Simulation summary

When CdNiPt3O8 (space group R-3m) (ion: Cu, by: interstitial, directions: 1) is calculated with a learned potential (on structures that it relaxed and DFT didn't), the MLIP migration barrier of interstitial Cu along the lowest-energy path is 1.44 eV.